Calculated properties

Compound  Symmetry  Case  Method  Result
orthorhombic MnGaB  Cmmm  -  PBEsol+DMFT at 600 K with a fixed double counting  magnetic-ion character at the poorer band edge in DMFT, set to 0 if gapless or if a wide band determines the gap 0.00 %
cubic Fe$_3$Au  Pm-3n  double counting: fixed, bands: r2scan, kelvin: 600  r²SCAN+DMFT at 600 K with a fixed double counting  magnetic-ion character at the poorer band edge in DMFT, set to 0 if gapless or if a wide band determines the gap 0.00 %; DMFT average long-lived local moment per Fe atom 2.28 Bohr magnetons
Hf3NbC4  R-3m  -  r²SCAN+DMFT at 600 K with a fixed double counting  magnetic-ion character at the poorer band edge in DMFT, set to 0 if gapless or if a wide band determines the gap 0.00 %
cubic Rh$_2$VIn  Fm-3m  double counting: fixed, bands: r2scan, kelvin: 600  r²SCAN+DMFT at 600 K with a fixed double counting  magnetic-ion character at the poorer band edge in DMFT, set to 0 if gapless or if a wide band determines the gap 0.00 %
orthorhombic V$_6$Fe$_{12}$Ga$_5$Ge  Cmmm  -  PBEsol+DMFT at 600 K with a fixed double counting  magnetic-ion character at the poorer band edge in DMFT, set to 0 if gapless or if a wide band determines the gap 0.00 %; DMFT average long-lived local moment per Fe atom 0.28 Bohr magnetons
MgHfVN3  C2/m  double counting: fixed, bands: pbesol, kelvin: 600  PBEsol+DMFT at 600 K with a fixed double counting  magnetic-ion character at the poorer band edge in DMFT, set to 0 if gapless or if a wide band determines the gap 0.00 %
cubic Cr$_3$Zn$_3$C  Fd-3m  double counting: fixed, bands: pbesol, kelvin: 600  PBEsol+DMFT at 600 K with a fixed double counting  magnetic-ion character at the poorer band edge in DMFT, set to 0 if gapless or if a wide band determines the gap 0.00 %
trigonal Li$_7$Mn$_4$Te$_8$  P3m1  double counting: fixed, bands: r2scan, kelvin: 600  r²SCAN+DMFT at 600 K with a fixed double counting  magnetic-ion character at the poorer band edge in DMFT, set to 0 if gapless or if a wide band determines the gap 0.00 %; DMFT average long-lived local moment per Mn atom 4.50 Bohr magnetons
TiMnSn4  P6222  -  PBEsol+DMFT at 600 K with a fixed double counting  magnetic-ion character at the poorer band edge in DMFT, set to 0 if gapless or if a wide band determines the gap 0.00 %; DMFT average long-lived local moment per Mn atom 2.97 Bohr magnetons
LaFe5P3  Cmcm  double counting: fixed, bands: r2scan, kelvin: 600  r²SCAN+DMFT at 600 K with a fixed double counting  magnetic-ion character at the poorer band edge in DMFT, set to 0 if gapless or if a wide band determines the gap 0.00 %
NiPd3Cu2  P4/mmm  u: 7.1, double counting: fixed, bands: r2scan, kelvin: 600  r²SCAN+DMFT at 600 K with U = 7.1 eV and a fixed double counting  magnetic-ion character at the poorer band edge in DMFT, set to 0 if gapless or if a wide band determines the gap 0.00 %
hexagonal Nb$_2$Mn$_3$Ge  P6$_3$/mmc  double counting: fixed, bands: r2scan, kelvin: 600  r²SCAN+DMFT at 600 K with a fixed double counting  magnetic-ion character at the poorer band edge in DMFT, set to 0 if gapless or if a wide band determines the gap 0.00 %
tetragonal Co$_6$Pd$_2$B  P4/mmm  double counting: fixed, bands: pbesol, kelvin: 600  PBEsol+DMFT at 600 K with a fixed double counting  magnetic-ion character at the poorer band edge in DMFT, set to 0 if gapless or if a wide band determines the gap 0.00 %; DMFT average long-lived local moment per Co atom 1.25 Bohr magnetons
CrNiSi  Pnma  double counting: fixed, bands: r2scan, kelvin: 600  r²SCAN+DMFT at 600 K with a fixed double counting  magnetic-ion character at the poorer band edge in DMFT, set to 0 if gapless or if a wide band determines the gap 0.00 %
hexagonal ScHfFe$_6$  P-6m2  double counting: fixed, bands: r2scan, kelvin: 600  r²SCAN+DMFT at 600 K with a fixed double counting  magnetic-ion character at the poorer band edge in DMFT, set to 0 if gapless or if a wide band determines the gap 0.00 %
trigonal Fe$_4$CoNiPd$_2$Al$_8$  P3m1  -  PBEsol+DMFT at 600 K with a fixed double counting  magnetic-ion character at the poorer band edge in DMFT, set to 0 if gapless or if a wide band determines the gap 0.00 %